| crystal | space group | theory | remark | result |
|---|---|---|---|---|
| Ag5BiO5 | C2/m | DFT (PBEsol) | - | volume of the conventional unit cell 312.4 Å³; number of atoms in the cell 22 |
| LaSb3Te6 | R3m | optB86b-vdW | - | volume of the conventional unit cell (hexagonal axes) 1017 Å³; number of formula units Z 3 |
| Re2CrBa4LiO12 | R-3m | r2SCAN+U | - | volume of the conventional unit cell (hexagonal axes) 781.8 Å³; number of atoms in the cell 60; volume per atom 13.03 Å³ |
| ordered Pt2Ge0.5Si0.5 | C2/m | PET-OMat-S (machine-learned potential) | - | volume of the conventional unit cell (12 atoms) 197.0 Å³; volume per atom 16.41 Å³ |
| Pt3VY2 | R-3m | HSE06 hybrid DFT | - | volume of the conventional unit cell (hexagonal axes) 338.0 Å³; number of atoms in the cell 18; volume per atom 18.78 Å³ |
| Ru2LaSb2 | I4/mmm | DFT (PBEsol) | - | volume of the conventional unit cell 214.4 Å³; number of formula units Z 2 |
| MoSnS4 | Pmma | WC | doubtful: the cell's symmetry or starting geometry may have kept it from a lower structure | volume of the conventional unit cell (12 atoms) 236.0 Å³ |
| Ga7Fe5Nd | Imm2 | DFT (PBE) | - | volume of the conventional unit cell 387.9 Å³; number of atoms in the cell 26 |